[PBEsol] Pb5Se4Te (C2/m, No. 12): unit-cell volume (20 atoms) = 587.0 Å³, volume per atom = 29.35 Å³
[MACE-MPA-0 (machine-learned potential)] Ir5RhSi4 (C2/m): unit-cell volume (Z = 2) = 287.3 Å³
[r2SCAN] L12 PuPb3: unit-cell volume = 115.0 Å³, number of formula units Z = 1
[PBEsol] NiAs-type NiBi: unit-cell volume (Z = 2) = 75.43 Å³, volume per atom = 18.86 Å³